First-principles data

B1 LaP, vanadium atom occupying a La lattice site, at the chemical potential limit most favorable to the defect / r2SCAN+rVV10 with HSE06 band edges (remark: further charges may be stable) / formation energy with Fermi level in mid gap: 2.62 eV
monoclinic MgSc₂HfN₄ (P2/m, No. 10) / HSE06+SOC / undoped Seebeck coefficient with scattering by density of states (600 K): -553 μV/K / undoped Seebeck coefficient with scattering by density of states (900 K): -411 μV/K
monoclinic Ge(SeO₃)₂ (P2₁/c, No. 14) / r²SCAN / mean on site force constant (Ge): 422 N/m / mean on site force constant (Se): 520 N/m / mean on site force constant (O): 264 N/m
tetragonal Hf₂PtCu₃ (P4mm, No. 99) / r²SCAN / colour CIELAB (L*): 74 / colour CIELAB (a*): 0.00 / colour CIELAB (b*): 1 / colour CIELAB (C*): 1
trigonal La₁₄Ti₁₂O₄₅ (P3̄, No. 147) / r2SCANh / net magnetic moment: 0.00 μB per atom
trigonal SrGeWO₆ (P312, No. 149), T = 600 K / r²SCAN / median free path (heat carriers): 8.4 nm / median speed (heat carriers): 2.6 km/s / median lifetime (heat carriers): 3.2 ps
tetragonal Mg₉GaSn₂ (P4/mmm, No. 123) / r²SCAN / wavelength (dip in reflectance): 470 nm / reflectance (dip in reflectance): 74 %
WCu2Ni (P4/mmm), on the lattice of WRu2Ni / SOGGA / net magnetic moment: 0.56 μB per atom
tetragonal RuIrGa₂ (P4/mmm, No. 123) / PET-OMAD-S (machine-learned potential) (remark: without LO-TO splitting) / highest zone-center phonon frequency: 246 cm⁻¹
orthorhombic CsMgZnF₆ (Imma, No. 74) / r²SCAN / nearest neighbours (Zn–F): 1.91 Å / nearest neighbours (Mg–F): 1.94 Å / nearest neighbours (Cs–F): 3.07 Å
monoclinic CoMn₄O₈ (C2/m, No. 12) / r2SCAN+U / net magnetic moment: 1.15 μB per atom
monoclinic Sc₄PTe₂S (P2/m, No. 10) / r²SCAN / shear modulus: 55.0 GPa / Young's modulus: 135 GPa / Poisson ratio: 0.23 / density: 4.78 g/cm³ / hydrostatic bulk modulus: 82.9 GPa / universal anisotropy index: 0.42
tetragonal Cr₄WF₁₂ (I4/mmm, No. 139) / r2SCAN+U / magnetisation: 0.82 T
TiFeRhGa (F-43m) / r²SCAN / mean phonon frequency (Ti): 251 cm-1 / mean phonon frequency (Fe): 219 cm-1 / mean phonon frequency (Rh): 182 cm-1 / mean phonon frequency (Ga): 192 cm-1
Fm-3m HfC(100) on P42/m PdS(001) / r2SCAN+rVV10 with HSE06 band edges (remark: this method failed a lab check: a barrier's change between two metals on one substrate) / electron barrier: -0.16 eV / hole barrier: 1.04 eV
monoclinic Tl₂Ba₂AgO₆ (C2/m, No. 12) / r²SCAN / plasma frequency: 2.49 eV / rms Fermi velocity: 5.35 ×10⁵ m/s / resistivity times mean free path: 56.7 ×10⁻¹⁶ Ω m² / lowest plasma frequency: 0.23 eV / highest plasma frequency: 3.05 eV / resistivity times mean free path along best axis: 38.2 ×10⁻¹⁶ Ω m²
amorphous Al₀.₄₆K₀.₂₅Si₀.₁₆Sr₀.₁₃O₁.₂₆₅ / r2SCAN+rVV10 (remark: a learned potential made the glass) / Cahill-Pohl minimum thermal conductivity at 300 K: 0.93 W/(m K) / Cahill-Pohl minimum thermal conductivity at high temperature: 1.0 W/(m K) / longitudinal speed of sound: 5.47 km/s / transverse speed of sound: 3.03 km/s
blue bronze K₃Mo₁₀O₃₀ / rev-vdW-DF2 / lattice constant a: 18.365 Å / lattice constant b: 7.563 Å / lattice constant c: 9.961 Å / cell angle β: 118.11 degrees
orthorhombic HfCuGe (100) (Pnma, No. 62), outermost layer Hf, subsurface Cu / r²SCAN / surface energy: 2.21 J/m²
triclinic RbOs₂O₈ (P1̄, No. 2) / HSE / calculated gap of one spin: 4.52 eV
orthorhombic BaSi₂O₂N₂ (Pbcn, No. 60), La atom occupying a Ba lattice site / r2SCAN with HSE06 band edges (remark: further charges may be stable) / unpaired electrons (charge +1): 0.00 / unpaired electrons (charge 0): 1
rhombohedral Sr₂PbUS₆ (R3, No. 146) / r2SCAN+rVV10 shifted to the HSE06 gap / calculated onset above band gap: 0.48 eV / onset of direct absorption at 10 per μm: 2.31 eV / direct absorption at 589 nm: 3.7 per μm / efficiency of an ideal solar cell 0.5 μm thick by direct absorption: 17.2 %
Rb2PbCeS4 (P2/m) / r2SCAN+rVV10 / formation energy: -1.54 eV per atom
Fm-3m LaH2(110) on Pbam PbZrO3(001) / r2SCAN+rVV10 with HSE06 band edges (remark: this method failed a lab check: a barrier's change between two metals on one substrate) / electron barrier: 1.13 eV / hole barrier: 2.41 eV
Pd3Sb (Pmmn) / r²SCAN / resistivity times mean free path along worst axis: 17.7 ×10⁻¹⁶ Ω m²
amorphous Hf₀.₉₅Y₀.₀₅O₁.₉₈ / r2SCAN+rVV10 (remark: a learned potential made the glass) / density: 9.208 g/cm³ / Young's modulus: 139.138 GPa / mean coordination of the cations: 6.394 / mean bond length: 2.112 Å / formation energy: -3.731 eV/atom
rhombohedral Tl₂CeOs₃O₁₂ (R3̄m, No. 166) / r²SCAN / formation energy: -1.44 eV per atom
Y2MnRh3 (R-3m) / r²SCAN / resistivity times mean free path along worst axis: 23.4 ×10⁻¹⁶ Ω m²
YBi2O4F (P4/mmm) / r²SCAN / electron mass (in the ab plane): 0.26 m_e / electron mass (along c): 0.37 m_e
monoclinic CsNa₂Cl₃·2H₂O (C2/c, No. 15) / r²SCAN / electron mass (at 14° from a): 0.43 m_e / electron mass (across that direction): 0.44 m_e
monoclinic IrBiP (P2₁/c, No. 14), T = 300 K / r²SCAN / lattice thermal conductivity (a): 21 W/(m K) / lattice thermal conductivity (b): 23 W/(m K) / lattice thermal conductivity (c): 22 W/(m K)
monoclinic Ra₂Cu₂O₃ (C2/m, No. 12) / r²SCAN / energy above hull: 3 meV/atom / cohesive energy: 4.48 eV/atom / density: 6.56 g/cm³ / formation energy with spin-orbit coupling: -1.735 eV/atom